Simulation summary

r2SCAN meta-GGA run on SrMg2ZnF8 in Cmmm, #65 finished: shortest Mg–F bond length = 1.96 angstrom, shortest Zn–F bond length = 2.01 angstrom, shortest Sr–F bond length = 2.34 angstrom
r2SCAN meta-GGA run on trigonal K3ErV2O8 finished: shortest V–O bond length = 1.64 angstrom, shortest Er–O bond length = 2.22 angstrom, shortest K–O bond length = 2.55 angstrom
r²SCAN+rVV10 run on BaSrSb2As2 in Pm, #6 finished: shortest As–As distance = 2.53 angstrom, shortest Sb–Sb distance = 2.89 angstrom, shortest Sr–As bond length = 3.30 angstrom, shortest Ba–As bond length = 3.38 angstrom
r2SCAN meta-GGA run on Y3Pt4Zn4 in Immm finished: shortest Pt–Zn bond length = 2.55 angstrom, shortest Y–Pt bond length = 2.96 angstrom
r2SCAN meta-GGA run on TiZnIn2 in P4/mmm, #123 finished: shortest Ti–In bond length = 2.96 angstrom, shortest Zn–In bond length = 2.96 angstrom
r2SCAN meta-GGA run on Sr2Ir3AgGa4 in P-4m2 finished: shortest Ir–Ga bond length = 2.50 angstrom, shortest Ag–Ga bond length = 2.56 angstrom, shortest Sr–Ga bond length = 3.33 angstrom
r²SCAN+rVV10 run on Ba3InSe4Cl in I4/mcm finished: shortest In–Se bond length = 2.55 angstrom, shortest Ba–Se bond length = 3.10 angstrom, shortest Ba–Cl bond length = 3.24 angstrom
r2SCAN meta-GGA run on Nb3CP in Cmcm finished: shortest Nb–C bond length = 2.14 angstrom, shortest Nb–P bond length = 2.48 angstrom
r2SCAN meta-GGA run on ScZr2TiBi2 in I4mm, #107 finished: shortest Sc–Bi bond length = 2.91 angstrom, shortest Ti–Bi bond length = 3.02 angstrom, shortest Zr–Zr distance = 3.02 angstrom
r2SCAN meta-GGA run on TlAlW2O8 in P-3m1 finished: shortest W–O bond length = 1.74 angstrom, shortest Al–O bond length = 1.89 angstrom, shortest Tl–O bond length = 3.00 angstrom
r²SCAN+rVV10 run on CaLa2GaN in P4/mmm, #123 finished: shortest Ca–N bond length = 2.41 angstrom, shortest La–N bond length = 2.53 angstrom, shortest La–Ga bond length = 3.49 angstrom
r2SCAN meta-GGA run on Pd2AlSn in P4/mmm, #123 finished: shortest Pd–Al bond length = 2.63 angstrom, shortest Pd–Sn bond length = 2.94 angstrom
r2SCAN meta-GGA run on LaMg4Ir2 in P42/mnm finished: shortest Mg–Ir bond length = 2.70 angstrom, shortest La–Ir bond length = 3.03 angstrom
r2SCAN meta-GGA run on CaTaBO5 in C2/c, #15 finished: shortest B–O bond length = 1.50 angstrom, shortest Ta–O bond length = 1.92 angstrom, shortest Ca–O bond length = 2.19 angstrom
r²SCAN+rVV10 run on C16H18N2O in P-1, #2 finished: shortest H–N bond length = 1.03 angstrom, shortest C–H bond length = 1.08 angstrom, shortest C–O bond length = 1.24 angstrom, shortest C–N bond length = 1.34 angstrom, shortest C–C distance = 1.37 angstrom
r2SCAN meta-GGA run on Gd2Si2O7 in P-1, #2 finished: shortest Si–O bond length = 1.59 angstrom, shortest Gd–O bond length = 2.22 angstrom